First-principles data

[r²SCAN+rVV10] SrCaW2O8 (space group I-4): unit cell volume = 326.3 Å³, number of atoms in the cell = 24, volume per atom = 13.60 Å³
[r2SCAN] ordered Sn0.25Si0.25Ge0.5C (space group I2_12_12_1): unit cell volume (32 atoms) = 397.0 Å³